{"formula": "tetragonal La8O8Te3Se", "sg": "P4/mmm, #123", "xc": "r²SCAN shifted to the HSE06 gap", "ordinary index no at 589 nm (E ⊥ c)": 2.65, "refractive index n in the crystallographic c direction at λ = 589 nm": 2.45}